Calculated properties

Within r2SCAN+U, monoclinic LaNiPoO<sub>6</sub> (space group C2, no. 5) is found to have an E above hull of 47 meV atom⁻¹, a mass density of 6.69 g/cm^3 and an E<sub>form</sub> (SOC) of -1.647 eV per atom.